Calculated properties

Cs3Co2NbN4 (P-1) / DFT (r2SCAN) / cell volume V (20 atoms) 461.6 Å³ / volume per atom 23.08 Å³
MgNiAgIn (P-42m) / DFT (r2SCAN) / cell volume V 264.0 Å³ / number of formula units Z 4 / volume per atom 16.50 Å³
HfZr2Pt4As4 (I-42m) / hybrid DFT (HSE06) / cell volume V 450.2 Å³ / number of formula units Z 2 / volume per atom 20.47 Å³
HfTeSe2 (P2_1/m) / vdW-DF-cx / cell volume V 195.3 Å³ / number of formula units Z 2 / volume per atom 24.41 Å³
TiGeO4 (P63mc) / WC / cell volume V (12 atoms) 275.4 Å³
HfSi (Cmmm) / DFT (PBE) / cell volume V (4 atoms) 70.71 Å³
LiMn2PbF9 (C2/c) / PBE+U / cell volume V 725.4 Å³ / number of formula units Z 4 / volume per atom 13.95 Å³
Nb3VMn4 (P4/mmm) / DFT (r2SCAN) / cell volume V (8 atoms) 115.3 Å³
PdFe (Pm-3m) / DFT (PBEsol) (remark: not the ground state) / cell volume V (Z = 1) 26.96 Å³ / volume per atom 13.48 Å³
Hf4C3N (P4/mmm) / PET-MAD-S 1.6 (machine-learned potential) / cell volume V 98.26 Å³ / number of atoms in the cell 8
Zr3TiO8 (Pmm2) / SevenNet-0 (machine-learned potential) / cell volume V 137.2 Å³ / number of atoms in the cell 12
BaPAs (P2_1/m) / HISS / cell volume V 164.2 Å³ / number of formula units Z 2 / volume per atom 27.36 Å³
Zr2TiCo2Si3 (Cmc2_1) / MACE-MPA-0 (machine-learned potential) / cell volume V 476.9 Å³ / number of formula units Z 4
Mg3S2Te (P-3m1) / optPBE-vdW / cell volume V 248.6 Å³ / number of atoms in the cell 12 / volume per atom 20.72 Å³
BaSn2Te3 (Pmc2_1) / hybrid DFT (HSE06) / cell volume V (12 atoms) 431.0 Å³
hcp Nb (P6_3/mmc) / DFT (LDA) / cell volume V (2 atoms) 35.43 Å³
ZnInAlO4 (Imma) / DFT (PBEsol) / cell volume V 310.9 Å³ / number of formula units Z 4
Cr2Mn3Al (P4/mmm) / PET-OMat-S (machine-learned potential) / cell volume V (6 atoms) 68.74 Å³
Ag3Sn (Pm-3m) / DFT (PBEsol) / cell volume V 72.85 Å³ / number of formula units Z 1 / volume per atom 18.21 Å³
Mg2Hg4Se3S3 (P1) / hybrid DFT (HSE06) / cell volume V (12 atoms) 317.9 Å³ / volume per atom 26.49 Å³
Sc3ZnO (Pm-3m) / DFT (r2SCAN) / cell volume V 82.10 Å³ / number of atoms in the cell 5
CdSnAsP (I2_12_12_1) / PET-OMat-S (machine-learned potential) / cell volume V (16 atoms) 445.5 Å³
InAl2Sb3 (P3m1) / DFT (PBE) / cell volume V 191.6 Å³ / number of formula units Z 1
BaPrNiO4 (Amm2) / DFT (r2SCAN) / cell volume V (Z = 4) 381.1 Å³
Mg3ZnGa4 (Immm) / MACE-MPA-0 (machine-learned potential) / cell volume V 308.3 Å³ / number of formula units Z 2
Sn2Si3 (C2/m) / SevenNet-0 (machine-learned potential) / cell volume V (20 atoms) 518.1 Å³ / volume per atom 25.90 Å³
Ti3Pd4Al2 (C2/m) / DFT (r2SCAN) / cell volume V 273.1 Å³ / number of formula units Z 2
CsCeCdSe3 (Cmcm) / PBE0 / cell volume V (24 atoms) 825.8 Å³
Pr2PdZn16 (R3m) / DFT (r2SCAN) / cell volume V (hexagonal axes, 57 atoms) 913.1 Å³
NaInSe2 (R-3m) / r2SCAN+rVV10 / cell volume V (hexagonal axes) 283.9 Å³ / number of formula units Z 3 / volume per atom 23.66 Å³
rock-salt TiC (Fm-3m) / HSE03 / cell volume V 79.90 Å³ / number of formula units Z 4 / volume per atom 9.988 Å³
PbHg2ZnS4 (R3m) / DFT (PBEsol) / cell volume V (hexagonal axes, Z = 3) 613.3 Å³